When face-centered cubic Ir (+3.6% uniaxial strain along [001]) is calculated with DFT-PBEsol, the ρ is 22.34 g/cc, the avg. NN distance r$_{NN}$ is 2.683 Å, the d$_{min}$(Ir–first shell) is 2.683 Å, the distance from Ir to its farthest first-shell neighbor is 2.745 Å and the average lateral strain is -0.923 %. Measurements on unstrained Ir (Fm-3m) find a density of 22.41 g/cm³ (293 K).
When RhScTe (F$\bar{4}$3m) is calculated with r2SCAN+rVV10, the ρ is 7.48 g/cc and the cohesive energy of the solid is 5.38 eV per atom.
When TiNa$_3$Cl$_6$ (Pmma) is calculated with DFT-r2SCAN, the ρ is 2.27 g/cc, the decomposition energy ΔE$_d$ (compound minus competing phases) is 32 meV per atom and the cohesive energy of the solid is 3.57 eV per atom.
We ran DFT-r2SCAN on SnMgNa$_2$S$_4$ (P2/m) and found that its ρ is 3.27 g/cc, its decomposition energy ΔE$_d$ (compound minus competing phases) is 3 meV per atom and its cohesive energy of the solid is 3.55 eV per atom.